First-principles data

r2SCAN with spin–orbit coupling predicts that hole-type charge carriers in Cd1 Mg6 O8 Zn1 in P4/mmm, tetragonal has a (PF/τ)_max (300 K) of 6.9 ×10¹⁰ W/(m K² s), a (PF/τ)_max (600 K) of 13 ×10¹⁰ W/(m K² s) and a (PF/τ)_max (900 K) of 19 ×10¹⁰ W/(m K² s).
r2SCAN predicts that Y13Co2 in P-1 has a modulus of rigidity of 23.1 GPa, a Young's modulus of 57.8 GPa, a Poisson ratio (ν) of 0.25, a density of 4.61 g cm⁻³, a K of 38.8 GPa and a universal anisotropy index A^U of 0.36.